Formula	Symmetry	Theory	Result
half-Heusler HfIrAs	F-43m	r²SCAN	E above hull 0.0 meV atom⁻¹; E_coh per atom 6.45 eV per atom; DOS(EF) 0.005 per eV per atom; γ_band 0.036 mJ/(mol K²); crystal density 13.05 g/cm³; formation enthalpy with spin-orbit coupling -0.995 eV per atom
scandium selenide (Sc5Se6)	C2/m	r²SCAN	E above hull 0.0 meV atom⁻¹; E_coh per atom 5.15 eV per atom; DOS(EF) 0.48 per eV per atom; γ_band 12.5 mJ/(mol K²); crystal density 4.84 g/cm³
copper gallium telluride (CuGa5Te8)	P-42m	r²SCAN+rVV10	phonon contribution to the entropy (T = 50 K) 98 J/(mol K); phonon contribution to the entropy (T = 100 K) 242 J/(mol K); phonon contribution to the entropy (T = 200 K) 447 J/(mol K); phonon contribution to the entropy (T = 298 K) 577 J/(mol K); phonon contribution to the entropy (T = 600 K) 816 J/(mol K); phonon contribution to the entropy (T = 1000 K) 994 J/(mol K)
Pb3P4O13	P-1	r²SCAN	phonon contribution to the entropy (T = 50 K) 62 J/(mol K); phonon contribution to the entropy (T = 100 K) 156 J/(mol K); phonon contribution to the entropy (T = 200 K) 312 J/(mol K); phonon contribution to the entropy (T = 298 K) 434 J/(mol K); phonon contribution to the entropy (T = 600 K) 706 J/(mol K); phonon contribution to the entropy (T = 1000 K) 938 J/(mol K)